Simulation summary

formula; space group; functional; result
YNi4In; F-43m; GAM; "unit-cell volume 361.0 Å³; number of formula units Z 4"
monoclinic La3O10Re2; C2/m, #12; DFT (r2SCAN); "volume of the conventional unit cell (30 atoms) 400.2 Å³; volume per atom 13.34 Å³"
orthorhombic B4Ir5Th2; Fmmm, #69; DFT (r2SCAN); "unit cell volume 631.0 Å³; number of atoms in the cell 44"
rhombohedral AlB; R-3m, #166; PET-OMat-S (machine-learned potential); "unit cell volume (hexagonal axes, 12 atoms) 129.2 Å³; volume per atom 10.77 Å³"
tetragonal RhW5; P4/mmm, #123; HSEsol; "volume of the conventional unit cell (6 atoms) 91.63 Å³; volume per atom 15.27 Å³"
tetragonal CdPPt5; P4/mmm, #123; HSE12; unit-cell volume (7 atoms) 108.8 Å³
monoclinic GaO3Sc; Cm, #8; DFT (r2SCAN); unit cell volume (20 atoms) 224.7 Å³
Ta2PdSe6; C2/m; r²SCAN+rVV10; "volume of the conventional unit cell 401.6 Å³; number of formula units Z 2; volume per atom 22.31 Å³"
orthorhombic PbSe8Sn3; Cmmm, #65; DFT-PBEsol; "unit cell volume (Z = 2) 676.2 Å³; volume per atom 28.18 Å³"
WPtCu; I4mm; MACE-MPA-0 (machine-learned potential); "cell volume 86.65 Å³; number of formula units Z 2"
Sr2CoOsO6; I4/m; DFT (r2SCAN); conventional cell volume (Z = 2) 242.2 Å³
rhombohedral lithium hexafluoroantimonate (LiSbF6); R-3, #148; r²SCAN+D3(BJ)-ATM+SOC; volume of the unit cell (hexagonal axes, Z = 3) 295.9 Å³
orthorhombic Rb5(HF2)F4·2H2O; Pccn, #56; DFT (r2SCAN); unit cell volume (72 atoms) 1125 Å³
trigonal Al2OTi6; P-3m1, #164; MACE-MPA-0 (machine-learned potential); "volume of the conventional unit cell 135.7 Å³; number of atoms in the cell 9"
ZnY3N; Pm-3m; PET-MAD-S 1.6 (machine-learned potential); "unit-cell volume 108.4 Å³; number of atoms in the cell 5; volume per atom 21.67 Å³"
Cu4Si; I4/m; PET-OMat-S (machine-learned potential); volume of the unit cell (Z = 2) 119.0 Å³
tetragonal InRh2Sn; I4/mmm, #139; DFT (r2SCAN); unit-cell volume (Z = 2) 133.4 Å³
C3H3BrO2; Cmc21; MACE-MPA-0+D3(BJ) (machine-learned potential); volume of the conventional unit cell (36 atoms) 476.6 Å³
Cu2InGaO4; P-3m1; PBE+U; "cell volume V 103.0 Å³; number of formula units Z 1; volume per atom 12.88 Å³"
Sm2MgS4; Fd-3m; r²SCAN+rVV10; "conventional cell volume (56 atoms) 1440 Å³; volume per atom 25.72 Å³"
PtGe2; Pnnm; PET-OMAD-S (machine-learned potential); "unit cell volume 104.5 Å³; number of formula units Z 2"
rhombohedral Cu6InMn; R-3m, #166; DFT (r2SCAN); "unit cell volume (hexagonal axes) 315.1 Å³; number of atoms in the cell 24; volume per atom 13.13 Å³"
cubic CoMn4Ni3; Im-3m, #229; DFT-PBEsol; "unit cell volume 187.4 Å³; number of atoms in the cell 16"
LaIn3S6; P21/m; DFT (r2SCAN); unit cell volume (20 atoms) 452.6 Å³